{"compound": "F1 Fr4 H3", "space_group": "Pm-3m, No. 221", "method": "r2SCAN+rVV10 shifted to the HSE06 gap", "direct optical absorption coefficient α at λ = 589 nm [per μm]": 0.00, "maximum theoretical PV efficiency for a 0.5-micrometer-thick absorber (direct absorption only) [%]": 7.2}
{"compound": "NaTl2RuF6", "space_group": "Fm-3m", "method": "r2SCAN shifted to the HSE06 gap", "direct optical absorption coefficient α at λ = 589 nm [per μm]": 0.00, "maximum theoretical PV efficiency for a 0.5-micrometer-thick absorber (direct absorption only) [%]": 0.2}
{"compound": "RbBaHgBi", "space_group": "F-43m", "method": "r2SCAN+rVV10 shifted to the HSE06 gap", "direct optical absorption coefficient α at λ = 589 nm [per μm]": 85, "maximum theoretical PV efficiency for a 0.5-micrometer-thick absorber (direct absorption only) [%]": 21.3}
{"compound": "Ba2MnUO6", "space_group": "Fm-3m", "method": "r2SCAN+U shifted to the HSE06 gap", "direct optical absorption coefficient α at λ = 589 nm [per μm]": 0.00, "maximum theoretical PV efficiency for a 0.5-micrometer-thick absorber (direct absorption only) [%]": 1.9}
{"compound": "Ca1 O12 Pu3 Tl4", "space_group": "Im-3m, No. 229", "method": "r2SCAN shifted to the HSE06 gap", "direct optical absorption coefficient α at λ = 589 nm [per μm]": 8.7, "maximum theoretical PV efficiency for a 0.5-micrometer-thick absorber (direct absorption only) [%]": 19.7}
{"compound": "Ca5 P2 Sb1", "space_group": "I4/mcm, No. 140", "method": "r2SCAN+rVV10 shifted to the HSE06 gap", "direct optical absorption coefficient α at λ = 589 nm [per μm]": 16}
{"compound": "Ba2 S6 Ta1 Y1", "space_group": "Fm-3m, No. 225", "method": "r2SCAN+rVV10 shifted to the HSE06 gap", "direct optical absorption coefficient α at λ = 589 nm [per μm]": 16, "maximum theoretical PV efficiency for a 0.5-micrometer-thick absorber (direct absorption only) [%]": 21.0}
{"compound": "As1 Au1 F6", "space_group": "Ia-3, No. 206", "method": "r2SCAN shifted to the HSE06 gap with spin–orbit coupling", "direct optical absorption coefficient α at λ = 589 nm [per μm]": 0.066, "maximum theoretical PV efficiency for a 0.5-micrometer-thick absorber (direct absorption only) [%]": 11.3}
{"compound": "Ag1 Br6 Cs2 V1", "space_group": "Fm-3m, No. 225", "method": "r2SCAN+U+rVV10 shifted to the HSE06 gap", "direct optical absorption coefficient α at λ = 589 nm [per μm]": 0.00, "maximum theoretical PV efficiency for a 0.5-micrometer-thick absorber (direct absorption only) [%]": 10.5}